DFT results

At the revTPSS level, fcc iridium shows a cell volume V of 56.28 Å³ and a number of atoms in the cell of 4.
At the DFT (PBEsol) level, CoNi3GeSi3 (Pm) shows a cell volume V of 96.31 Å³ and a number of atoms in the cell of 8.
At the DFT (r2SCAN) level, MnRu2Al (R-3m) shows a cell volume V (hexagonal axes, 12 atoms) of 157.7 Å³ and a volume per atom of 13.14 Å³.
According to DFT (r2SCAN), Cu2Ru2O5 (P-1) has a cell volume V (72 atoms) of 781.9 Å³ and a volume per atom of 10.86 Å³.
At the DFT (LDA) level, Hf2C (P-3m1) shows a cell volume V of 46.92 Å³ and a number of formula units Z of 1.
At the r2SCAN+D3(BJ) level, Sb3GaSe4Te2 (Cm) shows a cell volume V (Z = 2) of 559.2 Å³.
At the hybrid DFT (HSE06) level, Li4MnO4F (I-4) shows a cell volume V (20 atoms) of 205.8 Å³ and a volume per atom of 10.29 Å³.
At the r2SCAN+rVV10 level, Cs3Ga13As10 (R-3) shows a cell volume V (hexagonal axes, Z = 6) of 3752 Å³.
According to DFT (r2SCAN), Mg3Y3RhCuZn (P-62c) has a cell volume V of 384.8 Å³ and a number of formula units Z of 2.
At the r2SCAN+rVV10 level, Na2Ca3Sb4 (P21/c) shows a cell volume V (Z = 2) of 542.5 Å³ and a volume per atom of 30.14 Å³.
According to MACE-MPA-0 (machine-learned potential), Ba2TaSnO6 (P4/mmm) has a cell volume V of 150.4 Å³, a number of atoms in the cell of 10 and a volume per atom of 15.04 Å³.
At the DFT (PBEsol) level, Ge2SeTe (R-3m) shows a cell volume V (hexagonal axes, 12 atoms) of 282.6 Å³ and a volume per atom of 23.55 Å³.
According to DFT (PBEsol), V7Mn5C4 (P4/mmm) has a cell volume V of 162.9 Å³ and a number of formula units Z of 1.
According to PBEsol+D3(BJ), AgNCO (P21/m) has a cell volume V (8 atoms) of 108.3 Å³.
According to r2SCAN+rVV10, Ba4Bi3HgO12 (R-3c) has a cell volume V (hexagonal axes, 120 atoms) of 1909 Å³ and a volume per atom of 15.91 Å³.
According to DFT (PBEsol), TaVN2 (Amm2) has a cell volume V of 230.2 Å³ and a number of atoms in the cell of 24.